Task: estimate the DFT-PBEsol result for Zn<sub>3</sub>PI<sub>3</sub> [Pm] (-1.2% strain applied along the [100] axis).
Answer: elastic strain energy 0.802 meV atom⁻¹ and σ<sub>uniaxial</sub> (tensile > 0) -0.746 GPa

Q: What does DFT-PBEsol give for Ga3AlPN3 [Pm] (-0.8% uniaxial strain along [100])?
A: The elastic strain energy is 0.718 meV atom⁻¹ and the σ<sub>uniaxial</sub> (tensile > 0) is -2.197 GPa.